Simulation summary

1. MnV$_5$W$_4$ (space group P4/mmm): r²SCAN hull distance 26 meV/atom, cohesive energy per atom 5.93 eV atom⁻¹, total density of states (TDOS) at E$_F$ 0.66 per eV per atom, bare Sommerfeld coefficient 15.5 mJ/(mol K²), D$_{calc}$ 12.2 g/cc, formation energy per atom including spin-orbit coupling -0.077 eV atom⁻¹
2. Fe$_3$Pt$_3$V$_2$ (space group Pmmm): r²SCAN hull distance 31 meV/atom, cohesive energy per atom 5.47 eV atom⁻¹, total density of states (TDOS) at E$_F$ 0.52 per eV per atom, bare Sommerfeld coefficient 9.76 mJ/(mol K²), D$_{calc}$ 13.01 g/cc, formation energy per atom including spin-orbit coupling -0.415 eV atom⁻¹